compound; symmetry; method; remark; result
C18H38Cl4CrO4Zn2; P-1; r2SCAN+rVV10; -; "bulk over shear modulus 1.78; longitudinal sound speed 3.55 km/s; transverse sound speed 2.02 km/s; mean sound speed 2.24 km/s; Debye temperature 318 K; minimum lattice thermal conductivity 0.96 W/(m K)"
Sc3Pd2Cu; P-3m1; r2SCAN meta-GGA; -; bulk modulus 112 GPa
intermetallic Zr3Ni2RhAl3; P-62m, No. 189; r2SCAN meta-GGA; metallic, and in good metals electrons carry most of the heat; "bulk over shear modulus 2.55; longitudinal sound speed 5.95 km/s; transverse sound speed 3.02 km/s; mean sound speed 3.39 km/s; Debye temperature 397 K; minimum lattice thermal conductivity 1.0 W/(m K)"
NiAsTe; P213; r2SCAN meta-GGA; -; "density 7.72 g/cm³; energy above competing phases 60 meV/atom; cohesive energy 3.45 eV/atom; states at Fermi level 0.48 per eV per atom"